First-principles data

1. BeZnS2 (space group P-4m2): PET-OMAD-S (machine-learned potential) average linear thermal expansion coefficient at 300 K 6.291 ×10⁻⁶ K⁻¹, thermodynamic Grüneisen parameter γ<sub>th</sub> at 300 K 0.774, heat capacity at constant pressure (300 K) 82.32 J/(mol K), 298.15 K entropy 88.68 J/(mol K)
2. zirconium cobalt silicide ZrCo<sub>2</sub>Si<sub>2</sub> (space group Fmmm): PET-OMAD-S (machine-learned potential) average linear thermal expansion coefficient at 300 K 8.024 ×10⁻⁶ K⁻¹, thermodynamic Grüneisen parameter γ<sub>th</sub> at 300 K 1.633, heat capacity at constant pressure (300 K) 107.30 J/(mol K), 298.15 K entropy 112.25 J/(mol K)
3. AlSb (space group F-43m): PBEsol average linear thermal expansion coefficient at 300 K 3.942 ×10⁻⁶ K⁻¹, thermodynamic Grüneisen parameter γ<sub>th</sub> at 300 K 0.495, heat capacity at constant pressure (300 K) 45.64 J/(mol K), 298.15 K entropy 66.54 J/(mol K); vs measured: linear thermal expansion coefficient = 4 10⁻⁶/K (zincblende, 300 K), Grüneisen parameter = 0.6 (high-temperature value, thermal expansion), heat capacity = 48.4 J/(mol K) (zincblende), standard entropy = 64.9 J/(mol K) (cubic, 298 K)
4. rock-salt CaTe (space group Fm-3m): PBEsol average linear thermal expansion coefficient at 300 K 15.54 ×10⁻⁶ K⁻¹, thermodynamic Grüneisen parameter γ<sub>th</sub> at 300 K 1.475, heat capacity at constant pressure (300 K) 49.22 J/(mol K), 298.15 K entropy 80.76 J/(mol K); vs measured: standard entropy = 80.8 J/(mol K) (B1, 298.15 K)